Calculated properties

LaYO3/Ba0.5Sr0.5ZrO3 on Ba0.5Sr0.5ZrO3(001) by a dielectric-dependent hybrid with spin–orbit coupling -> VBO (LaYO$_{3}$ − Ba$_{0.5}$Sr$_{0.5}$ZrO$_{3}$) 0.301 eV, theoretical energy gap of LaYO$_{3}$ 6.887 eV, theoretical energy gap of Ba$_{0.5}$Sr$_{0.5}$ZrO$_{3}$ 5.496 eV
ordered CuAlSe$_{0.5}$S$_{1.5}$ [C2, no. 5], Cu$_{Al}$ center by r2SCAN with HSE06 band edges -> relaxation energy for hole capture in charge state -2 0.09 eV, luminescence band width at 300 K for capture of a hole by the defect with charge -2 0.16 eV
CaAgIn [Pnma, no. 62] by r2SCAN meta-GGA -> CIELAB lightness L* 85, CIELAB a* (+ red, − green) -2, b* (CIELAB color) 0.00, CIELAB chroma 2
β-Ga$_{2}$O$_{3}$, Be$_{Ga}$-Ga$_{i}$ by PBE0 (remark: Be_Ga–Ga_i(+2) has rearranged away from the named sites) -> pairing energy (isolated defects minus complex) for Be$_{Ga}^{-1}$ + Ga$_{i}^{+3}$ → (Be$_{Ga}$–Ga$_{i}$)$^{+2}$ 3.07 eV
RhNiCuGa [F$\bar{4}$3m, no. 216] by HSE06 hybrid DFT -> atomic volume 12.3 Å³/atom
tetragonal spinel MnV$_{2}$O$_{4}$ [I4$_{1}$/a, no. 88] by r2SCAN+U -> E above hull 0.0 meV/atom, ρ$_{calc}$ 4.72 g/cm^3; vs experimental value: MnV2O4 (cubic spinel, Fd-3m): density = 4.76 g/cm³ (pycnometry)
scheelite ZrGeO$_{4}$, vanadium-for-Zr substitution, 1 out of 8 by r2SCAN-L -> theoretical max. energy gap near E$_{F}$ 0.946 eV, theoretical electronic gap between occupied and empty levels 0.946 eV
InVO(PO4) [P-1], at 600 K by r2SCAN+U -> 50% quantile of the κ$_{L}$-weighted phonon frequency distribution for a 100 nm grain size 69 cm^-1, 90% quantile of the κ$_{L}$-weighted phonon frequency distribution for a 100 nm grain size 348 cm^-1
MnAu$_{9}$Cu$_{2}$ [P4/mmm, no. 123], 15 GPa by r2SCAN meta-GGA -> atomic volume 15.2 Å³/atom
BiSc$_{2}$IrO$_{8}$ [Cmmm, no. 65] by HSE06 hybrid DFT -> theoretical direct band gap 2.14 eV
CdI2-type VI$_{2}$ by r2SCAN+U+rVV10 -> compression modulus 20 GPa; vs experimental value: bulk modulus = 27.4 GPa
1T-HfTe$_{2}$ [P$\bar{3}$m1, no. 164], free holes by r2SCAN with spin–orbit coupling (remark: The undoped crystal's own electrons and holes change the coefficient by 10 μV/K or more up to 10²⁰ per cm³ at 300 K, up to 10²⁰ at 600 K and up to 10²¹ at 900 K, and the second set's often at heavier doping and lower temperature too. Those values, of which some even have their sign reversed, hang on the overlap, and on giving electrons and holes the same relaxation time. r2SCAN can close a real gap. HSE06 gives these bands no gap) -> Seebeck coefficient S at T = 300 K and doping concentration 1e+18 cm⁻³ -23 μV/K, Seebeck coefficient S at T = 300 K and doping concentration 1e+19 cm⁻³ -23 μV/K, Seebeck coefficient S at T = 300 K and doping concentration 1e+20 cm⁻³ -20 μV/K, Seebeck coefficient S at T = 300 K and doping concentration 1e+21 cm⁻³ 15 μV/K
BaCrSbO$_{6}$ [P312, no. 149] by r2SCAN+U -> E above hull 173 meV/atom, ρ$_{calc}$ 5.11 g/cm^3, formation energy with SOC -2.107 eV atom⁻¹
RhCo6Pt [P-6m2] by DFT-LDA -> electronic density of states near the Fermi level (within about 0.2 eV) 0.993 states/eV per atom, spin polarisation near the Fermi level -9.12 %, G$_{H}$ 110.8 GPa, aggregate Young's modulus Y (VRH) 290.6 GPa, second-order elastic constant C$_{11}$ 384.6 GPa, second-order elastic constant C$_{12}$ 202.0 GPa
SrP$_{3}$ [C2/m, no. 12] by HSE06 with spin–orbit coupling -> intrinsic electron or hole concentration at 600 K 7.1e+15 cm⁻³, intrinsic electron or hole concentration at 900 K 3.2e+17 cm⁻³
GdPd$_{2}$Si$_{2}$ [I4/mmm, no. 139] by r2SCAN meta-GGA -> formation energy -0.95 eV atom⁻¹
Hf$_{3}$Fe$_{2}$Ni [P4/mmm, no. 123] by r2SCAN meta-GGA -> atomic volume 15.4 Å³/atom
LuLi$_{4}$ [I4/m, no. 87] by HSE03 -> atomic volume 22.1 Å³/atom
InSbSe [Cm, no. 8] by r2SCAN+rVV10 and r2SCAN -> elastic modulus c$_{46}$ 8.5 GPa
LaU$_{2}$O$_{7}$ [P2$_{1}$/m, no. 11] by HSE06 hybrid DFT -> theoretical direct band gap 2.20 eV
(100) AuSn surface [Pnma, no. 62], 8.7 Å slab by PET-OMat-S (machine-learned potential) -> surface energy 0.59 J/m2
Zr2NiPd [Pmc21] by mBEEF -> electronic density of states near the Fermi level (within about 0.2 eV) 0.812 states/eV per atom
BiNbO4 [P-1], O vacancy, site 2i at 0.46 0.17 0.86 by r2SCAN with HSE06 band edges -> (+2/0) level relative to the valence band maximum 2.83 eV, (+2/0) level's depth below the conduction band minimum 1.01 eV
Ba$_{2}$AuAs$_{2}$ [C2/m, no. 12] by r2SCAN+rVV10 -> Im ε$_{inter}$ at ħω = 3 eV 11, Im ε$_{inter}$ at ħω = 5 eV 7.0
Fm-3m YP(100) on I41/amd HfSiO4(110) by r2SCAN+rVV10 -> minimum atom–atom distance between film and substrate 2.34 Å, dipole-induced potential shift at the interface -0.49 eV
SrMgSbF [P4/nmm, no. 129], V$_{F}$ center, in the growth environment that most promotes this defect by r2SCAN with HSE06 band edges -> formation energy (E$_{F}$ = E$_{g}$/2) 0.24 eV
IrSnPb [P4/nmm, no. 129], superlattice period 1 + 1 by GGA-PBEsol -> electronic density of states near the Fermi level (within about 0.4 eV) 0.431 states/eV per atom
Sc$_{6}$TeSe$_{2}$S$_{3}$ [C2/m, no. 12] by r2SCAN meta-GGA (remark: metallic, and in good metals electrons carry most of the heat) -> ratio of bulk to shear moduli (K/G) 1.85, longitudinal acoustic velocity 5.87 km/s, shear-wave speed c$_{s}$ 3.29 km/s, Debye velocity 3.67 km/s, characteristic Debye temperature Θ 403 K, theoretical minimum κ$_{L}$ 0.95 W m⁻¹ K⁻¹
TiNi$_{2}$Cu [I4/mmm, no. 139] by r2SCAN meta-GGA -> Im ε$_{inter}$ at ħω = 3 eV 24, Im ε$_{inter}$ at ħω = 5 eV 8.4
(101) AuGaSe$_{2}$ surface [P4$_{2}$/m, no. 84], 13.2 Å slab by DFT-LDA -> VBM depth below vacuum 6.10 eV
junction between La$_{0.5}$Y$_{0.5}$Al$_{0.5}$In$_{0.5}$O$_{3}$ and SrZr$_{x}$Ti$_{1-x}$O$_{3}$ (x = 0.25) (substrate: NdGaO$_{3}$(001)) by a dielectric-dependent hybrid with spin–orbit coupling (remark: this method failed a lab check: barrier for electrons) -> CBO (SrZr$_{0.25}$Ti$_{0.75}$O$_{3}$ − La$_{0.5}$Y$_{0.5}$Al$_{0.5}$In$_{0.5}$O$_{3}$) -2.63 eV
tetragonal rutile SnO$_{2}$ by r2SCANh -> theoretical direct band gap 2.79 eV; vs experimental value: band gap = 3.59 eV (rutile)